First-principles data

CaYbN in P3m1
functional: r²SCAN+rVV10
unit cell volume (3 atoms): 65.40 Å³
volume per atom: 21.80 Å³

ordered KInS1.5Te0.5 in C2
functional: GGA-PBEsol
unit cell volume (16 atoms): 499.6 Å³
volume per atom: 31.23 Å³

TaAsO4 in Pmna
functional: r²SCAN
unit cell volume: 336.5 Å³
number of atoms in the cell: 24

Ta2NbAu6 in R-3m
functional: r²SCAN
unit cell volume (hexagonal axes, Z = 3): 463.0 Å³

ordered Cd0.5Hg0.5BeS2 in P3m1
functional: r²SCAN
unit cell volume (8 atoms): 156.5 Å³

Sc2Sn in Pnma
functional: r²SCAN
unit cell volume: 275.8 Å³
number of atoms in the cell: 12

Ba2Sr2MnFeTaWO12 in Cc
functional: r²SCAN
unit cell volume (Z = 4): 1062 Å³
volume per atom: 13.28 Å³

Ga2AlSb3 in I-4m2
functional: GGA-PBE
unit cell volume (Z = 2): 359.5 Å³